Simulation summary

CsCl-type MnPd, +2.4% biaxial strain in the (001) plane by PBEsol+DMFT (remark: not the ground state) → maximum PM-phase persistent d-shell moment 3.942 μ_B, largest equal-time local magnetic moment of any d shell 4.024 μ_B